First-principles data

HSE predicts that BeTe(110) on top of CuInSe₂(110) has a valence band step from the substrate to the film of 0.10 eV.
r²SCAN gives La₂ZnTi₂O₈ (space group P4̄m2) (calculated at 300 K) a κph of 6.5 W/m·K, a lattice thermal conductivity κl in the absence of isotopic disorder of 6.5 W/m·K, a lattice thermal conductivity at a grain size of 100 nm of 4.3 W/m·K, a phonon thermal diffusivity Dph of 2.6 mm²/s, a constant-volume heat capacity of 2.47 MJ/(m³ K) and an anharmonic phonon linewidth as a percentage of phonon frequency (weighted by heat capacity) of 2.6.
r²SCAN gives CaGe₄O₉ (space group C2) a largest linear electro-optic coefficient of 3.09 pm/V, a (n³r)_max of 18.2 pm/V and a largest electro-optic n³r normalised to the permittivity along the field of 1.53 pm/V.
r²SCAN with HSE06 band edges predicts that Zr at the Sc position in Sc₂S₃ (space group P1̄) (most favourable growth environment for this defect, position 2i, (x, y, z) = (0.33, 0.84, 0.48)) (remark: further charges may be stable) has a formation energy (charge +1, Fermi level at VBM) of -1.64 eV.
r²SCAN+rVV10 gives C₁₀H₆N₂O₂ (space group P1̄) a number of 2p electrons per carbon atom in filled states of 2.5, an occupied C 2p band center relative to the valence band maximum of -4.94 eV, a number of 1s electrons per hydrogen atom in filled states of 0.6, an occupied H 1s band center relative to the valence band maximum of -5.51 eV, a number of 2p electrons per oxygen atom in filled states of 4.4 and an occupied O 2p band center relative to the valence band maximum of -4.39 eV.
r²SCAN+DMFT at 600 K with J = 0.44 eV and a fixed double counting predicts that Co₄Pd₅ (space group I4/mmm) (j: 0.44, double counting: fixed, bands: r2scan, kelvin: 600) has a proportion of states on the magnetic ions at the poorer edge of the DMFT band gap, defined as 0 if the gap is absent or set by a broad band of 0.00 %.
r²SCAN+U gives LiPuVF₆ (space group P3̄1c) a number of 2p electrons per fluorine atom in filled states of 5.6 and an occupied F 2p band center relative to the valence band maximum of -6.35 eV.
r²SCAN predicts that CaScAlSiO6 (space group C2) (remark: signs depend on the cell's orientation) has a linear electrooptic coefficient r32 (ionic term) of 0.38 pm/V, a linear electrooptic coefficient r43 (ionic term) of 0.36 pm/V, a linear electrooptic coefficient r22 (ionic term) of 0.26 pm/V, a linear electrooptic coefficient r63 (ionic term) of 0.13 pm/V, a linear electrooptic coefficient r52 (ionic term) of 0.06 pm/V and a linear electrooptic coefficient r61 (ionic term) of 0.08 pm/V.
r²SCAN gives La10CoPdBi10 (space group P-4) a calculated bandgap of 0.0 eV.
r²SCAN+U and HSE06 gives GaGeMoO6 (space group P42nm) (remark: signs depend on the cell's orientation) a piezoelectric stress coefficient e15 of 0.15 C/m2, a piezoelectric stress coefficient e31 of 0.08 C/m2 and a piezoelectric stress coefficient e33 of -0.41 C/m2.
r²SCAN predicts that BaZnO₂ (space group P3₁21) has a largest linear electro-optic coefficient of 4.16 pm/V, a (n³r)_max of 31.5 pm/V and a largest electro-optic n³r normalised to the permittivity along the field of 2.39 pm/V.
r²SCAN gives Na₄Pd₃RhO₈ (space group C2/m) a main component Vzz of the EFG tensor at Rh of -17.3 ×10²¹ V/m² and an asymmetry parameter η of the Rh EFG tensor of 0.23.
r²SCAN+U gives RbAgCeBr₅ (space group C2/c) a main component Vzz of the EFG tensor at Rb of 3.64 ×10²¹ V/m², an asymmetry parameter η of the Rb EFG tensor of 0.58, an unsigned quadrupole coupling constant (QCC) of Rb of 11.7 MHz, a frequency of the uppermost Rb NQR line of 6.19 MHz, a main component Vzz of the EFG tensor at Ag of -2.68 ×10²¹ V/m² and an asymmetry parameter η of the Ag EFG tensor of 0.78.
r²SCAN predicts that NiPd₅ (space group P4/mmm) has a reflectance (λ = 450 nm) of 66 %, a reflectance (λ = 550 nm) of 70 %, a reflectance (λ = 633 nm) of 73 % and a reflectance (λ = 650 nm) of 73 %.
r²SCAN+rVV10 predicts that the (011) CuAlTeSe surface (space group I2₁2₁2₁) has a surface energy γ of 0.5 J/m2.
r²SCAN gives Tm3Fe2Ge3 (space group Cmcm) a g(EF) of 0.46 per eV per atom.
r²SCAN+rVV10 gives Pm-3m TmMg(100) on Fm-3m TiC(100) a work of separation of 2.39 J/m2, a minimum interfacial distance of 2.33 angstrom and a contact potential of -1.50 eV.
r²SCAN+rVV10 with HSE06 band edges predicts that Li on Cd's site in CsYCdSe3 (space group Cmcm) (remark: further charges may be stable) has a ZPL of the conduction-band-to-defect transition (initial charge state 0) of 2.61 eV, a lattice relaxation energy for electron capture by the 0 charge state of 0.87 eV, a mean phonon energy ħω for electron capture at q = 0 of 17 meV, a lower-bound Huang-Rhys factor for capture of an electron by the defect with charge 0 of 49.8, a configuration-coordinate crossing-point barrier for electron capture by the 0 charge state of 0.88 eV and an Eem (radiative e⁻ capture, initial charge 0) of 1.75 eV.
r²SCAN shifted to the HSE06 gap gives NaLi₂AsO₄ (space group Pmn2₁) a long-wavelength index of refraction of 1.61, an electronic dielectric constant of 2.60, an index of refraction at 589 nm of 1.63, a Δn (long-wavelength limit) of 0.010, a refractive-index anisotropy at 589 nm of 0.011 and an Abbe number Vd of 58.
OFR2 predicts that Fe8Co2Si (space group C2/m) has a net magnetic moment μ of 2.0 μ_B/atom.
r²SCAN+rVV10 gives SrCa2AgN (space group P4/mmm) a bulk elastic modulus of 49 GPa.
vdW-DF-cx predicts that TcTe2 (space group C2/m) has a ΔHf of -0.2 eV/atom.
GGA-PBEsol predicts that the (100) surface of Zr4CoNi (space group I422) (6.3 Å film) has an electronic density of states near the Fermi level (within about 0.2 eV) of 1.249 states/eV per atom.
HSE gives CrRhO₃ (space group R3̄) a calculated minimum direct energy gap of 3.55 eV, a calculated density of 6.71 g/cm³ and a decomposition energy ΔEd (compound minus competing phases) of 26 meV/atom.
r²SCAN predicts that Cd₄Hg₂Se₄TeS (space group Cm) has a lowest zone-center optical phonon frequency (negative if imaginary) of 19.01 cm^-1.
r²SCAN with HSE06 band edges predicts that a vacant Cd site in CdPdF₆ (space group R3̄) (at the allowed chemical potentials that minimize its formation energy) (remark: further charges may be stable) has a formation energy (charge +2, Fermi level at VBM) of 3.75 eV, a formation energy (charge 0, Fermi level at VBM) of 2.90 eV, a formation energy (charge -1, Fermi level at VBM) of 4.59 eV and a formation energy (charge -2, Fermi level at VBM) of 6.90 eV.
r²SCAN gives ZrAu5 (space group C2/m) a perceptual lightness L* of 73, an a* of 3, a yellowness (b*) of -2 and a C* (CIELAB color) of 3.
r²SCAN+rVV10 with HSE06 band edges predicts that a vacant Br site in SrThBr₆ (space group Pmma) (crystallographic site 2f, (x, y, z) = (0.25, 0.5, 0.05)) (remark: further charges may be stable) has a 0–0 transition energy for hole capture starting from charge state 0 of 3.13 eV, a relaxation energy E_rel (hole capture, initial charge 0) of 0.56 eV, an average phonon energy for hole capture in charge state 0 of 16 meV, a HR factor S, lower limit (h⁺ capture, charge state 0) of 34.2, a classical barrier for nonradiative hole capture in charge state 0 of 2.95 eV and an emission peak energy for radiative hole capture in charge state 0 of 2.57 eV.
PET-MAD-S 1.6+D3(BJ) (machine-learned potential) gives RbAu₃Te₂ (space group P3̄m1) a lowest zone-center optical phonon frequency (negative if imaginary) of 32.43 cm^-1.
r²SCAN gives C-type InP3O9 (space group Cc) a ⟨q_Bader⟩(In) of 2.19 e, a ⟨q_Bader⟩(P) of 3.90 e and a ⟨q_Bader⟩(O) of -1.54 e.
GGA-PBEsol gives ordered RuCoSi₀.₇₅Ge₀.₂₅ (space group Pm) an electronic density of states near the Fermi level (within about 0.4 eV) of 0.978 states/eV per atom, a DOS spin polarization near EF of -1.66 % and a largest atomic spin magnetic moment of 0.113 μ_B.
r²SCAN gives TaZn₅ (space group Cmmm) a volume-normalized absorption cross section of a small nanosphere in water (400–700 nm) of 11 μm²/μm³ and a volume-normalized absorption cross section of a small nanosphere in water (700–1350 nm) of 6.0 μm²/μm³.